Q: What does r2SCAN+rVV10 give for P2S3 (space group Pmn21, #31) (at 300 K)?
A: The median free path (heat carriers) is 15 nm, the median speed (heat carriers) is 2.5 km/s and the median lifetime (heat carriers) is 5.8 ps.

Q: What does r2SCAN+U give for FeH2P2O7 (space group C2/c) (at 300 K)?
A: The median free path (heat carriers) is 19 nm and the median speed (heat carriers) is 3.0 km/s.

Q: What does r2SCAN give for Ba2AlTaO6 (space group Fm-3m, #225) (at 300 K)?
A: The median free path (heat carriers) is 49 nm, the median speed (heat carriers) is 3.3 km/s and the median lifetime (heat carriers) is 13 ps.

Q: What does r2SCAN give for Ba3Co(CN)3 (space group P63/m) (at 300 K)?
A: The median free path (heat carriers) is 39 nm, the median speed (heat carriers) is 1.9 km/s and the median lifetime (heat carriers) is 16 ps.

Task: estimate the r2SCAN result for O3-type NaCrS2 (space group R-3m, #166) (at 300 K).
Answer: median free path (heat carriers) 19 nm, median speed (heat carriers) 3.1 km/s and median lifetime (heat carriers) 5.5 ps

Task: estimate the r2SCAN result for La2Si2O7 (space group P1, #1) (at 300 K).
Answer: median free path (heat carriers) 19 nm, median speed (heat carriers) 2.8 km/s and median lifetime (heat carriers) 5.4 ps

Task: estimate the r2SCAN+U result for Cr2SiO4 (space group Fddd, #70) (at 300 K).
Answer: median free path (heat carriers) 49 nm, median speed (heat carriers) 3.6 km/s and median lifetime (heat carriers) 12 ps

Task: estimate the r2SCAN+rVV10 result for W3MoSe4S4 (space group P-6m2, #187) (at 300 K).
Answer: median free path (heat carriers) 230 nm, median speed (heat carriers) 2.8 km/s and median lifetime (heat carriers) 56 ps